- CrV3O10 in P-4m2: r2SCAN+U+rVV10 calculated E_CBM − E_VBM in the gapped spin channel 1.86 eV